hexagonal Sc₃PtIn₃Ge₂ [#189] by DFT (r2SCAN) => real part of the dielectric constant at a wavelength of 633 nm 12, optical dielectric constant (imaginary part, 633 nm) 23
rhombohedral YNi₄As₂ [#166] by DFT (r2SCAN) => real part of the dielectric constant at a wavelength of 633 nm -2.2, optical dielectric constant (imaginary part, 633 nm) 14
tetragonal BaRhIrGa₂ [#119] by DFT (r2SCAN) => real part of the dielectric constant at a wavelength of 633 nm -2.1, optical dielectric constant (imaginary part, 633 nm) 19
tetragonal Ca₅AuPb₄ [#123] by DFT (r2SCAN) => real part of the dielectric constant at a wavelength of 633 nm -8.7, optical dielectric constant (imaginary part, 633 nm) 8.0